DFT results

BaMg$_4$Te$_4$S [P2$_1$3]; r2SCAN+rVV10; unit cell volume: 1337 Å³; number of atoms in the cell: 40
ordered Mo$_{0.375}$W$_{0.625}$N [C2/m]; PET-OMat-S (machine-learned potential) (remark: doubtful: the cells may differ in a second way, such as a distortion that only some of them made, so their differences needn't come from the stated change); cell volume: 324.4 Å³; number of atoms in the cell: 32